trigonal NbSeS (P3m1), 3/3 superlattice
functional: GFN1-xTB (tight binding)
calculated bandgap energy: 0.00 eV

SeF (P1)
functional: r²SCAN+rVV10
heat of formation: -1.11 eV/atom

orthorhombic SnCa3F2 (Cmcm)
functional: HSE06
remark: doubtful
directionally averaged hole effective mass (harmonic mean): 1.549 m_0

juangodoyite Na2Cu(CO3)2 (P21/c), at 300 K
functional: r2SCAN
lattice thermal conductivity (k_L): 1.6 W/(m·K)
lattice contribution to thermal conductivity in the isotopically pure limit: 1.6 W/(m·K)
κ_lat (grain size 100 nm): 1.4 W/(m·K)
thermal diffusivity α (lattice only): 0.67 mm²/s
volumetric heat capacity at constant volume: 2.38 MJ/(m³ K)

orthorhombic CuHoCaS3 (Cmcm)
functional: r2SCAN
n(Ho 5d) per atom summed over filled states: 2.0
n(Cu 3d) per atom summed over filled states: 9.7
mean energy of the filled copper 3d states measured from the valence band edge: -2.01 eV
n(S 3p) per atom summed over filled states: 5.0
mean energy of the filled sulfur 3p states measured from the valence band edge: -3.03 eV

monoclinic Bi2DyRb3Te6 (C2/m)
functional: r²SCAN+rVV10
remark: 4f levels left out
convex hull distance ΔE_hull: 3 meV/atom
density: 5.87 g/cm^3

monoclinic PbC2N2S2 (C2/c)
functional: r2SCAN
ε_∞ (isotropic average): 4.963
directionally averaged long-wavelength refractive index: 2.228

hexagonal CdAuCe (P-62m)
functional: r2SCAN
absorptive part of the interband relative permittivity at 0.5 eV: 72
absorptive part of the interband relative permittivity at 0.75 eV: 39
absorptive part of the interband relative permittivity at 1 eV: 28
absorptive part of the interband relative permittivity at 1.25 eV: 22
absorptive part of the interband relative permittivity at 1.5 eV: 27
absorptive part of the interband relative permittivity at 2 eV: 16